{"compound": "triclinic H₈N₂O₅S₂", "space_group": "P1", "system": "no spin", "method": "r2SCAN+D4", "density [g cm⁻³]": 1.79}
{"compound": "orthorhombic Cs₄Cu₂Pd₅Se₈", "space_group": "Cmmm", "method": "a learned potential, on a structure that the potential relaxed and DFT didn't", "volume after relaxation with a machine-learning interatomic potential instead of DFT [Å3/atom]": 27.66, "MLIP formation energy (MLIP-relaxed structure, no DFT relaxation) [eV atom⁻¹]": -0.748, "ΔE_MLIP vs. competing phases (MLIP-relaxed, not DFT-relaxed) [meV atom⁻¹]": 56}